Computed values

formula, symmetry, case, functional, remark, ΔHf (EF = E_VBM + Eg/2) [eV]
triclinic SnI4O12, P-1, "Sn self-interstitial, in equilibrium with the host's decomposition products", r²SCAN+rVV10 with HSE06 band edges, further charges may be stable, 5.18